First-principles data

| Crystal | Space group | System | lab value | Functional | Remark | Result |
|---|---|---|---|---|---|---|
| Sr2TeBrCl | C2/m | - | - | r²SCAN+rVV10 | - | E(VB) − E(VB−1) 0.08 eV |
| LiTlCeSe3 | P21/m | - | - | r²SCAN+rVV10 | - | Tl 6s electron count per atom (filled states) 1.9; band center ε_6s − E_VBM of occupied Tl states -4.00 eV; Tl 6p electron count per atom (filled states) 0.9; Ce 5d electron count per atom (filled states) 2.1; Ce 4f electron count per atom (filled states) 1.0; band center ε_4f − E_VBM of occupied Ce states -0.79 eV |
| Y3PtAuAgIn3 | P3 | neutral silver-on-indium antisite, 27-atom supercell, referenced to the pure elements | - | r²SCAN | - | defect formation energy 0.71 eV |
| Fe2CoRuP2 | Pmc21 | - | - | r²SCAN + SOC | - | magnetocrystalline anisotropy K 0.22 MJ/m³; magnetic anisotropy energy (MAE) 0.031 meV per magnetic atom; magnetocrystalline anisotropy field μ₀H_A 0.76 T; hardness parameter κ 0.72; upper limit of the energy product 107 kJ/m³; spin-only saturation magnetization μ₀M_s 0.73 T |
| tetragonal Hf3Ge2(110)/cubic NaBr(110) junction | - | - | - | r²SCAN+rVV10 | - | minimum interfacial distance 2.72 angstrom; interfacial dipole energy 2.13 eV |
| ZnCoON | P4/nmm | T = 300 K | - | r²SCAN | - | median free path of the heat carriers 86 nm; median phonon group velocity (heat-carrying modes) 2.8 km/s; median lifetime of the phonons responsible for heat conduction 20 ps |
| ferroelectric LiTaO3 | R3c | - | piezoelectric coefficient d15 26 pC/N (corundum, single crystal, 298 K), piezoelectric coefficient d31 -3 pC/N (corundum, single crystal, 298 K), piezoelectric coefficient d33 9 pC/N (single crystal, 298 K) | r²SCAN | signs depend on the cell's orientation | piezo coefficient d15 29.1 pC/N; piezo coefficient d22 10.0 pC/N; piezo coefficient d31 -1.9 pC/N; piezo coefficient d33 7.0 pC/N |
| Sr2GeS4 | P21/m | - | - | HSE | - | high-frequency dielectric constant ε∞ 4.52; optical refractive index 2.13; Δn 0.013; optical reflectivity at photon energies below Eg 0.130; electronic polarizability 22.4 Å³ per formula unit |